DFT results

monoclinic Be₂HgSrF₈ in C2/m; r2SCAN; distance to the convex hull 48 meV per atom; atomisation energy per atom 4.60 eV/atom; ρ_calc 4.70 g/cm3; formation energy E_f calculated with spin–orbit coupling (SOC) -3.189 eV/atom
monoclinic CmTaO₄ in P2/c; r2SCAN; distance to the convex hull 0.0 meV per atom; atomisation energy per atom 7.27 eV/atom; ρ_calc 10.41 g/cm3; total magnetization 0.00 μB per formula unit; formation energy E_f calculated with spin–orbit coupling (SOC) -3.405 eV/atom
AsP2BrO8 in C2/m; r2SCAN; distance to the convex hull 57 meV per atom; atomisation energy per atom 4.39 eV/atom; ρ_calc 3.41 g/cm3
rhombohedral SnHgF₆ in R3̄; r2SCAN; distance to the convex hull 0.0 meV per atom; atomisation energy per atom 3.42 eV/atom; ρ_calc 5.92 g/cm3; formation energy E_f calculated with spin–orbit coupling (SOC) -2.287 eV/atom
rhombohedral IrBiLi₂O₆ in R3; r2SCAN; distance to the convex hull 43 meV per atom; atomisation energy per atom 4.24 eV/atom; ρ_calc 7.80 g/cm3; formation energy E_f calculated with spin–orbit coupling (SOC) -1.246 eV/atom
monoclinic Sn₂NpLiBr₈ in P2/m; r2SCAN+rVV10; distance to the convex hull 69 meV per atom; atomisation energy per atom 3.40 eV/atom; ρ_calc 4.74 g/cm3
monoclinic CaBiBF₁₀ in P2₁/c; r2SCAN; distance to the convex hull 0.0 meV per atom; atomisation energy per atom 4.38 eV/atom; ρ_calc 4.13 g/cm3; formation energy E_f calculated with spin–orbit coupling (SOC) -2.855 eV/atom
Ac4CuO7 in C2/m; r2SCAN+U; distance to the convex hull 5 meV per atom; ρ_calc 8.93 g/cm3; formation energy E_f calculated with spin–orbit coupling (SOC) -3.222 eV/atom
rhombohedral TlRb₃Cs₄I₈ in R3̄m; r2SCAN+rVV10; distance to the convex hull 29 meV per atom; atomisation energy per atom 2.83 eV/atom; ρ_calc 4.05 g/cm3; formation energy E_f calculated with spin–orbit coupling (SOC) -1.582 eV/atom
orthorhombic Nb₂CaLi₂O₇ in Imm2; r2SCAN; distance to the convex hull 39 meV per atom; atomisation energy per atom 6.05 eV/atom; ρ_calc 4.16 g/cm3
monoclinic Zn₂Sr₂P₃ in C2/m; r2SCAN; distance to the convex hull 2 meV per atom; atomisation energy per atom 3.34 eV/atom; ρ_calc 4.30 g/cm3
AgVO2(SeO3) in Pbcm; r2SCAN; distance to the convex hull 0.0 meV per atom; atomisation energy per atom 4.48 eV/atom; ρ_calc 4.83 g/cm3
monoclinic TiDyO₃Cl in C2/m; r2SCAN (remark: 4f levels left out); distance to the convex hull 0.0 meV per atom; ρ_calc 5.47 g/cm3
orthorhombic PS₂F in Pnna; r2SCAN+rVV10; distance to the convex hull 112 meV per atom; atomisation energy per atom 3.54 eV/atom; ρ_calc 2.24 g/cm3
NaNpWO4(SO4) in C2; r2SCAN+U; distance to the convex hull 14 meV per atom; ρ_calc 6.42 g/cm3
monoclinic Ga₂CaBa₂As₄ in C2/m; r2SCAN+rVV10; distance to the convex hull 6 meV per atom; atomisation energy per atom 3.84 eV/atom; ρ_calc 5.22 g/cm3
triclinic C₁₃H₁₆N₂O₅ in P1̄; r2SCAN+rVV10; distance to the convex hull 261 meV per atom; atomisation energy per atom 4.75 eV/atom; ρ_calc 1.49 g/cm3
cubic PuCaCs₂O₆ in Fm3̄m; r2SCAN; distance to the convex hull 88 meV per atom; atomisation energy per atom 4.67 eV/atom; ρ_calc 6.24 g/cm3; formation energy E_f calculated with spin–orbit coupling (SOC) -2.375 eV/atom
triclinic TlKS₄ in P1; r2SCAN+rVV10; distance to the convex hull 55 meV per atom; atomisation energy per atom 3.08 eV/atom; ρ_calc 4.00 g/cm3; formation energy E_f calculated with spin–orbit coupling (SOC) -0.456 eV/atom
triclinic Mn₃K₂O₇ in P1̄; r2SCAN+U; distance to the convex hull 0.0 meV per atom; ρ_calc 3.77 g/cm3
LaAsO4 in I41/amd; r2SCAN; distance to the convex hull 15 meV per atom; atomisation energy per atom 5.62 eV/atom; ρ_calc 5.13 g/cm3
tetragonal PtGd₂BaO₅ in P4/mbm; r2SCAN; distance to the convex hull 0.0 meV per atom; atomisation energy per atom 6.23 eV/atom; ρ_calc 9.31 g/cm3; formation energy E_f calculated with spin–orbit coupling (SOC) -2.895 eV/atom
orthorhombic CuNa₂O₂ in Immm; r2SCAN+U; distance to the convex hull 14 meV per atom; ρ_calc 3.62 g/cm3
monoclinic UBa₂Li₂Se₅ in C2/m; r2SCAN+rVV10; distance to the convex hull 0.0 meV per atom; atomisation energy per atom 4.62 eV/atom; ρ_calc 5.63 g/cm3; formation energy E_f calculated with spin–orbit coupling (SOC) -1.899 eV/atom